DFT results

* aluminum tantalate (#30): r2SCAN Al root mean square displacement (1D RMSD) at 0 K 0.045 Å, Ta root mean square displacement (1D RMSD) at 0 K 0.026 Å, O root mean square displacement (1D RMSD) at 0 K 0.051 Å
* Ca4IrIn (#216): PBEsol magnetic moment per atom 0.00 μB/atom
* ScCuZnAl (#216), Sc_Zn×, 32-atom host supercell: HSE06 DOS within ~0.4 eV of E_F 0.324 states/eV per atom
* SrLuCuS3 (#63): PET-OMAD-S (machine-learned potential) (remark: without LO-TO splitting) highest-frequency Γ mode without LO–TO splitting 293 cm⁻¹
* InGa2Al2Sb5 (I-4m2): PBEsol calculated band gap 0.28 eV
* Ni5AlAs (#123), V_Al×, 28-atom host supercell: TASK DOS within ~0.4 eV of E_F 0.849 states/eV per atom
* Li on top of In2AsP(001): r2SCAN interfacial energy σ -2.61 J m⁻²
* CrTi3Te6 (R-3): r2SCAN magnetic moment per atom 0.60 μB/atom
* C2H6Cl5SeTa (#36): rVV10 formation enthalpy -0.74 eV/atom
* Sc3SbSe2Te4 (#160): SevenNet-l3i5+D3(BJ) (machine-learned potential) lowest q = 0 optical phonon frequency ν_opt (minus sign if imaginary) 22.61 cm⁻¹
* LaPtAl11 (#12): r2SCAN product of resistivity and electron mean free path along the least favourable axis 15.5 ×10⁻¹⁶ Ω m²
* Cu2Ga2Se3S (#5), V_Ga, defect formation energy minimized over growth conditions: r²SCAN with HSE06 band edges (remark: further charges may be stable) midgap formation energy 1.53 eV
* BiHfSe (P3m1): r²SCAN+rVV10 (remark: metallic, and in good metals electrons carry most of the heat) Pugh ratio (K/G) 1.65, P-wave velocity V_P 2.51 km s⁻¹, v_t 1.45 km s⁻¹, Debye sound velocity v_D 1.61 km s⁻¹, Debye temp. 160 K, glass limit of κ_lat 0.34 W/(m K)
* Pb3O(BO3)F (#57): r²SCAN+rVV10 energy offset between the first and second valence bands 0.00 eV
* calcite calcium carbonate, 2p core orbital of calcium, reference: calcium, in space group 225: r2SCAN BE relative to the VBM 344.84 eV, core-level binding energy shift -1.36 eV, initial-state component of the XPS chemical shift -4.61 eV, core-hole screening contribution to the binding energy shift 3.25 eV
* Zn3Ga (#139): r2SCAN imaginary part of the interband dielectric function at 0.5 eV 68, imaginary part of the interband dielectric function at 0.75 eV 65, imaginary part of the interband dielectric function at 1 eV 32, imaginary part of the interband dielectric function at 1.25 eV 14, imaginary part of the interband dielectric function at 1.5 eV 8.9, imaginary part of the interband dielectric function at 2 eV 11
* Pb4Se3Te (P4/mmm), (110) surface, 12.4 Å film: HSE06 CBM depth below vacuum 3.33 eV
* Rb4SrPu3O12 (#229): r2SCAN local magnetic moment on Pu 1.95 Bohr magnetons
* Li2BeBr4 (I-42m): r2SCAN r2SCAN-calculated gap in the absence of spin-orbit effects 5.86 eV
* melt-quenched amorphous Hf0.8Lu0.2O0.76N0.76: r²SCAN+rVV10 (remark: a learned potential made the glass; this method failed its lab check; its conductivities tend to be low) thermal conductivity (Allen-Feldman, 300 K) 0.776 W/(m K), thermal diffusivity (300 K) 0.322 mm²/s
* Ga3AlP2Sb2 (#156): MACE-MPA-0 (machine-learned potential) formation enthalpy -0.27 eV/atom
* Y6Te3SeS2 (#12): r²SCAN+rVV10 nearest-neighbour bond length d(Y–S) 2.73 Å, nearest-neighbour bond length d(Y–Se) 2.84 Å, nearest-neighbour bond length d(Y–Te) 3.06 Å
* CaAg5Cd (#119): PBEsol ρ_calc 8.47 g/cm^3, E_hull (compound itself excluded from the hull) 6 meV per atom, density of states at the Fermi level 0.30 per eV per atom
* Rb2Sc2SnS6 (#12): r²SCAN+rVV10 conduction-band effective mass 0.72 m_e
* Rb2NpPuSe4 (#10): r²SCAN+rVV10 shifted to the HSE06 gap long-wavelength refractive index 2.36, high-frequency relative permittivity 5.59, index of refraction at 589 nm 2.75, double refraction at long wavelengths 0.331, Δn(589 nm) 0.949, direct optical absorption onset E_onset at 1 μm⁻¹ 1.81 eV
* Cs2MnTe3 (#63): r²SCAN+rVV10 electron occupation of the 5p subshell per cesium atom 6.0, barycentre of the filled part of the Cs 5p band referenced to the Fermi energy -8.58 eV, electron occupation of the 3d subshell per manganese atom 5.4, barycentre of the filled part of the Mn 3d band referenced to the Fermi energy -2.91 eV, electron occupation of the 5s subshell per tellurium atom 1.9, barycentre of the filled part of the Te 5s band referenced to the Fermi energy -10.48 eV
* KSrPd4 (F-43m): r2SCAN formation enthalpy -0.40 eV/atom
* Rb3Ag2ZnF9 (#164): r2SCAN energy above hull (E_hull) 9 meV per atom, cohesive energy per atom 3.47 eV/atom, ρ_calc 5.03 g/cm^3
* TiTaO4 (#109): PBEsol+U largest squared electromechanical coupling factor for thickness-shear vibration 0.2 %, maximum clamped-film piezoelectric constant e_31,f 0.26 C m⁻², largest piezoelectric energy harvesting (PEH) figure of merit 0.2 GPa
* Fe6Al2B (#189), V_Fe× (14-fold site), 27-atom supercell, referenced to the pure elements: r2SCAN defect formation energy 2.03 eV
* PaIrAl5 (#123): r2SCAN density of states at the Fermi level 0.65 per eV per atom
* TaV3Ge2C2 (P3m1): MACE-MPA-0 (machine-learned potential) bulk modulus B 193 GPa